Computed values

Crystal  Space group  Case  Functional  Remark  Result  experiment
Pa₂AgK₂Se₆  C2/c, no. 15  -  r²SCAN+rVV10  -  ΔH_f -1.39 eV atom⁻¹  -
CrSrO₄  I4₁/a, no. 88  missing Cr atom (v_Cr), in the growth that favours it most  r²SCAN with HSE06 band edges  -  formation energy E_f of the defect with charge -3 for a Fermi level at the top of the valence band 16.67 eV; formation energy E_f of the defect with charge -4 for a Fermi level at the top of the valence band 20.76 eV  -
Mg2Zn2S2SeTe  Pmm2  1 + 1 superlattice  DD-RSH-CAM  -  computed bandgap 2.38 eV  -
C₃H₇NO₅  P2₁/c, no. 14  -  r²SCAN+rVV10  -  effective mass of holes in the b direction 2.9 m0; hole effective mass at 10° from the a axis 24 m0  -
RhAgF₆  P-1, no. 2  -  r2SCAN  -  elastic stiffness C44 15.0 GPa; elastic stiffness C55 29.7 GPa; elastic stiffness C66 15.1 GPa; elastic stiffness C14 -8.5 GPa; elastic stiffness C15 8.8 GPa; elastic stiffness C16 -0.3 GPa  -
CuPt-ordered In₂AsP  R3m, no. 160  interstitial P (Pᵢ), in the growth that favours it most  r²SCAN+rVV10 with HSE06 band edges  -  formation energy (E_F = E_g/2) 2.86 eV  -
VCrO₄  Imma, no. 74  -  r²SCAN+U  -  ΔH_f -2.33 eV atom⁻¹  -
a-Al₄₀O₆₀  -  Zr replacing Al (Zr_Al), mean over sites  HSE06  this method failed its lab check; a learned potential made the glass  trap level E_t − E_v (0/+) 4.62 eV; trap depth E_c − E_t (0/+) 0.85 eV; trap level E_t − E_v (-/0) 4.95 eV; trap depth E_c − E_t (-/0) 0.51 eV; trap level E_t − E_v (-/+) 4.78 eV; trap depth E_c − E_t (-/+) 0.68 eV  -
SnGd₂  P6₃/mmc, no. 194  -  r2SCAN  -  lowest E_f (antisite pair) 3.43 eV  -
Tc₄CN  P-6m2, no. 187  -  r2SCAN  -  K_0 366 GPa  -
Ba3WN4  Pmn21  -  HSE06  -  computed bandgap 2.54 eV  -
tetragonal WCaO₄  -  -  vdW-DF2  -  C33 118 GPa; C44 32.1 GPa; C66 40.2 GPa  C33 = 128 GPa (single crystal, 293 K), C44 = 33.7 GPa (scheelite, single crystal, 298 K), C66 = 40.7 GPa (scheelite, single crystal, 298 K)
ZnPd₆Mn₅  Immm, no. 71  -  r2SCAN  -  resistivity–mean free path product along the worst axis 53.7 ×10⁻¹⁶ Ω m²  -
SnNbZr₂  P4/mmm, no. 123  -  r2SCAN  -  Re ε_r at 633 nm wavelength 1.0; imaginary relative permittivity (2nk) at 633 nm 23  -
FrCdCmSe3  Cmcm  -  r²SCAN+rVV10  -  M_tot 0.00 μB per formula unit  -
NbS₂I₂  C2/m, no. 12  -  r²SCAN+rVV10  -  in-plane conduction-band effective mass 0.81 m0; electron DOS mass m_de 1.1 m0; effective density of states at the conduction band edge at room temperature 2.8e+19 cm^-3; gap to the next-higher conduction band 0.53 eV; hole effective mass m_p* 2.3 m0; hole effective mass parallel to the layers 2.1 m0  -
PtPd₂Ba₄  I-42d, no. 122  -  r2SCAN  -  bare Drude plasma energy 1.90 eV; lowest volume plasmon energy E_p 7.08 eV; −ε′/ε″ (633 nm) 0.02; absorptance averaged over the solar spectrum in the opaque limit 56 %; visible light transmittance of a 10 nm film 45 %; hyperbolic spectral bandwidth Δ(ħω) 0.00 eV  -
Ge3Si2O(PO4)6  P-31c  -  r2SCAN  -  electric field gradient V_zz at Si -0.55 ×10²¹ V/m²; quadrupole asymmetry parameter for silicon 0.00; electric field gradient V_zz at P 3.33 ×10²¹ V/m²; quadrupole asymmetry parameter for phosphorus 0.40  -
CoNa₂GeO₄  Pmn2₁, no. 31  at 300 K  r²SCAN+U  -  median group velocity v_g of the heat carriers in the direction of maximum thermal conductivity 2.6 km/s; median lifetime of the phonons responsible for heat conduction along the easiest heat-flow direction 13 ps  -
AlBa₂Ge₂  Ibam, no. 72  -  r2SCAN  -  Re ε_r at 633 nm wavelength 8.1; imaginary relative permittivity (2nk) at 633 nm 12  -
NaTi2(AsO4)3  R-3c  -  r2SCAN  -  conduction-band effective mass 4.70 m0  -
YRa₂O₃Cl  P4/nmm, no. 129  -  r2SCAN  -  ΔH_f -3.17 eV atom⁻¹  -
AgPt₂Mg₃  P4/mmm, no. 123  -  r2SCAN  -  n(Pt 5d) per atom summed over filled states 9.4; normalized first moment of the occupied Pt 5d projected density of states about E_F -3.49 eV; n(Ag 4d) per atom summed over filled states 9.9; normalized first moment of the occupied Ag 4d projected density of states about E_F -5.37 eV  -
Ra3Np2N6  I4/mmm  -  HSE06  -  computed bandgap 0.00 eV  -
Cr₄AlCuSe₈  F-43m, no. 216  at 300 K  r2SCAN  -  wavenumber below which vibrational modes carry 50% of the heat current 44 1/cm; wavenumber below which vibrational modes carry 90% of the heat current 88 1/cm  -
Pd₂MgLaGe₂  P-3m1, no. 164  -  r2SCAN  -  elastic stiffness C11 184 GPa; elastic stiffness C12 83.4 GPa; elastic stiffness C13 59.5 GPa; elastic stiffness C33 144 GPa; elastic stiffness C44 41.9 GPa; elastic stiffness C14 21.0 GPa  -
NdHI2  P63/mmc  +0.75% shear strain between [11-20] and [0001]  r²SCANh  doubtful: the run may have ended in a false, metastable or unconverged electronic or spin state  computed bandgap 2.09 eV  -
BiIn₂Pt₄Ti₄Sb  I-4, no. 82  +4.5% uniaxial strain along [110], other dimensions held  r2SCAN  doubtful  average ε_∞ 21.38; zero-frequency electronic refractive index (directional average) 4.624  -
Pt₄Sb  Imma, no. 74  -  r2SCAN  -  D(E_F) with spin-orbit interaction 0.49 per eV per atom  -
CuZr₄Se₄S₄  I-4m2, no. 119  P replacing S (P_S), 1 in 8  PBEsol  -  electronic density of states near the Fermi level (within about 0.4 eV) 0.229 states/eV per atom  -
RaMnO2  P3121  -  r²SCAN+U  -  convex hull distance ΔE_hull 0.0 meV atom⁻¹; ρ 7.04 g/cm³; ΔE_f with SOC -2.366 eV atom⁻¹  -
Y2RhZn6  P-3m1  -  r2SCAN  -  Re ε_r at 633 nm wavelength -5.7; imaginary relative permittivity (2nk) at 633 nm 20  -